Calculated properties

Calculations on monoclinic TiTa2S6 (C2/m) with r²SCAN+rVV10 yield a colour CIELAB (L*) of 69, a colour CIELAB (a*) of -3, a colour CIELAB (b*) of 21 and a colour CIELAB (C*) of 22.
Calculations on cubic Fe2AlGe (Fm-3m) with SevenNet-0 (machine-learned potential) yield a lowest optical phonon at the zone centre (negative if imaginary) of 144.5 cm⁻¹.
Calculations on the K0.5Ag0.5TaO3/SrSnO3 interface (substrate: SrSnO3(001)) with a dielectric-dependent hybrid with spin–orbit coupling yield a hole barrier from the first layer into the second of 0.743 eV, a calculated first layer's gap of 3.552 eV and a calculated second layer's gap of 4.281 eV.
With r²SCAN with HSE06 band edges, we obtain for interstitial Sr in scheelite SrWO4 (I41/a) (remark: further charges may be stable) a zero phonon line (hole capture at charge +1) of 4.04 eV, a mean phonon energy (hole capture at charge +1) of 73 meV and an emission peak if radiative (hole capture at charge +1) of 2.86 eV.
With r²SCAN+rVV10, we obtain for Nb5Si3(100) deposited on tetragonal ZrO2(001) a shortest distance across of 2.02 Å and an interface dipole of -0.0275 eV.
Calculations on Ba2TeSe (R-3m) with r²SCAN with spin–orbit coupling yield a undoped conductivity over relaxation time (900 K) of 0.00012 ×10¹⁸ per Ω m s.
Calculations on rhombohedral Hg3ZnSe3Te (R3m) with r²SCAN+D3(BJ)-ATM yield a calculated band gap of 0.0 eV.
Calculations on Mn3Co4As (I4/mmm) with DFT-r2SCAN yield a log moment slope with log volume of 0.22 and a hydrostatic bulk modulus of 204 GPa.
With r²SCAN+rVV10 with HSE06 band edges, we obtain for a graphite contact to ML WSe2 (remark: this method failed a lab check: a barrier's change between two contacts, against spectra) an electron barrier of 1.02 eV and a hole barrier of 0.728 eV.
Calculations on tetragonal TiSn (I4/mmm) with vdW-DF-cx yield a density of states within about 0.2 eV of the Fermi level of 0.976 states/eV per atom and a mean Fermi velocity of 3.170 10⁵ m/s.
With DFT-HSE06, we obtain for fluorine replacing oxygen in monoclinic Ba2Bi2O5 (P21/c) (atomic position 4e: 0.31, 0.73, 0.96) a zero phonon line (hole capture at charge 0) of 2.09 eV, a relaxation energy (hole capture at charge 0) of 0.93 eV, a mean phonon energy (hole capture at charge 0) of 42 meV, a lower bound on the Huang Rhys factor (hole capture at charge 0) of 22.0, a classical barrier to nonradiative capture (hole capture at charge 0) of 0.36 eV and an emission peak if radiative (hole capture at charge 0) of 1.16 eV.
With r²SCAN+U, we obtain for monoclinic Fe2MoO6 (Cc) a bulk modulus of 110 GPa.
With DFT-r2SCAN, we obtain for trigonal Rb3Cu2ZnF9 (P-3m1) a calculated band gap of 0.0 eV.
With r²SCAN+rVV10, we obtain for glassy silicon phosphorus aluminum oxide (P/(Si+P+Al) = 0.15, Al/(Si+P+Al) = 0.06) (remark: a learned potential made the glass; the cells have voids) a mean Born charge (Al) of 2.73 e, a mean Born charge (O) of -1.58 e, a mean Born charge (P) of 3.41 e and a mean Born charge (Si) of 3.24 e.
Calculations on tetragonal CoPd4Cu (P4/mmm) with DFT-HSE06 yield a calculated band gap of 0.0 eV.
With DFT-r2SCAN, we obtain for Mg2TaPt3Sb3 (Cc) an electron density of states mass of 0.22 m_e, an effective density of conduction states at 300 K of 2.5e+18 per cm³, a distance to the next conduction band of 0.93 eV, a hole mass of 0.44 m_e, a hole density of states mass of 0.55 m_e and an effective density of valence states at 300 K of 1e+19 per cm³.
With r²SCAN+rVV10 shifted to the HSE06 gap, we obtain for triclinic C12H16FeN6O2S2 (P-1) a refractive index at 589 nm (at 38° from a) of 1.76, a refractive index at 589 nm (at 32° from c) of 2.06 and a refractive index at 589 nm (at 32° from b) of 2.22.
With r²SCAN+U, we obtain for monoclinic Ca2YMoO6 (P21/c) a bulk modulus of 150 GPa.
Calculations on orthorhombic LaIrPt (Imma) with DFT-r2SCAN yield a bulk modulus of 173 GPa.
With DFT-HSE06, we obtain for rhombohedral Tl2ZrBr6 (R-3) a calculated band gap of 3.6 eV.
With DFT-HSE06, we obtain for the (100) surface of V8AlGe2 (C2/m) (10.8 Å film) (remark: doubtful: it includes the strain energy of another functional's geometry) a surface energy of 2.3 J/m2.
With r²SCAN+rVV10 with HSE06 band edges, we obtain for nitrogen replacing selenium in tetragonal AgMg2AlSe4 (I-42m) (remark: further charges may be stable) a transition level above valence band (0/-1) of 0.74 eV and a transition level below conduction band (0/-1) of 2.17 eV.
Calculations on Ti2Pd8As (Immm) with DFT-r2SCAN yield a resistivity times mean free path along worst axis of 63.6 ×10⁻¹⁶ Ω m².
Calculations on CeOI (P4/nmm) with r²SCAN+rVV10 yield an other spins edge below the valence band top of 2.37 eV and an other spins edge above the conduction band bottom of 0.58 eV.
With DFT-HSE06, we obtain for chromium replacing gallium in triclinic Ga7AlO12 (P-1) (on the 2i (0.09, 0.09, 0.7) site) a transition level above valence band (0/-1) of 4.36 eV and a transition level below conduction band (0/-1) of 0.02 eV.
Calculations on monoclinic Rb3TlTh2S6 (C2/m) with r²SCAN+rVV10 yield a mean electron mass of 0.98 m_e.
Calculations on monoclinic sodium thiocarbonate (C2/c) with DFT-r2SCAN yield a distance to the next valence band of 0.18 eV.
With DFT-r2SCAN, we obtain for Pt2Ga3 (P-3m1) (remark: without LO-TO splitting) a top optical phonon of 219 cm-1.
Calculations on orthorhombic PbCd2S3 (Imm2) (uniaxially strained by +1.5% along [001]) with HISS yield a calculated smallest direct gap of 2.822 eV.
Calculations on BaTeS3 (Pnma) with r²SCAN and r²SCAN+rVV10 yield a static permittivity of 13.
With DFT-r2SCAN, we obtain for orthorhombic CsPd2F5 (Imma) a mean Bader charge (Cs) of 0.94 e, a mean Bader charge (Pd) of 1.21 e and a mean Bader charge (F) of -0.67 e.
Calculations on the tetragonal NpPd2Si2(1 0 1) surface (I4/mmm) (a half layer of Np termination above Pd) with DFT-r2SCAN yield an outer atoms move out from slab middle (Np) of -0.28 Å.